Computed values

r2SCAN+rVV10 shifted to the HSE06 gap gives orthorhombic H5BNCl in Cmc2_1 a refractive index extrapolated to infinite wavelength of 1.61, an electronic dielectric constant of 2.58, an index of refraction at 589 nm of 1.62, an optical birefringence (λ → ∞) of 0.042, a birefringence at 589 nm of 0.044 and a constringence of 59.
r2SCAN+U predicts that monoclinic Am3Cr4LaO12 in Pm has an E above hull of 3 meV/atom, a ρ of 9.13 g/cm³ and a heat of formation with spin-orbit effects included of -2.990 eV per atom.
HSE06 predicts that orthorhombic In4Pt2LuY in Amm2 has an E_form of -0.9 eV per atom.
r2SCAN gives orthorhombic SnTiNi2 in Cmcm a N(EF) with SOC of 0.52 per eV per atom.